{"compound": "SrAl2TiO6", "space_group": "R32", "method": "DFT (r2SCAN)", "volume of the unit cell (hexagonal axes) [Å³]": 302.1, "number of atoms in the cell": 30, "volume per atom [Å³]": 10.07}
{"compound": "NiH₃", "space_group": "Pm3̄m", "method": "rMS-RPBEl", "volume of the unit cell (4 atoms) [Å³]": 18.56}
{"compound": "MgGaAlSeS₂Te", "space_group": "P1", "method": "PET-OMat-S (machine-learned potential)", "unit cell volume [Å³]": 183.2, "number of atoms in the cell": 7}
{"compound": "NaLi₁₅Ta₁₆O₄₈", "space_group": "P1̄", "method": "r²SCANh", "volume of the unit cell [Å³]": 893.6, "number of formula units Z": 1}
{"compound": "In₂GeSiO₇", "space_group": "Cm", "method": "DFT (PBE)", "unit-cell volume (22 atoms) [Å³]": 284.3}
{"compound": "RbClF₆", "space_group": "R3̄", "method": "DFT (r2SCAN)", "unit cell volume (hexagonal axes) [Å³]": 360.2, "number of formula units Z": 3}
{"compound": "Fe₃VO₆", "space_group": "Pna2₁", "method": "r²SCAN+U", "unit-cell volume (40 atoms) [Å³]": 427.2, "volume per atom [Å³]": 10.68}
{"compound": "marcasite-type osmium diantimonide", "method": "DFT (PBEsol)", "volume of the conventional unit cell [Å³]": 127.7, "number of formula units Z": 2}
{"compound": "Sn7Se6Te", "space_group": "C2/m", "method": "DFT (LDA)", "unit cell volume (Z = 2) [Å³]": 737.1}
{"compound": "TaSF₂", "space_group": "P4/mmm", "method": "DFT (LDA)", "cell volume V (Z = 1) [Å³]": 74.49}
{"compound": "ScPd6Te", "space_group": "P4/mmm", "method": "PET-OMat-S (machine-learned potential)", "cell volume (Z = 1) [Å³]": 132.4}
{"compound": "NaCaTlGe", "space_group": "F4̄3m", "method": "rev-vdW-DF2", "conventional cell volume [Å³]": 399.8, "number of atoms in the cell": 16}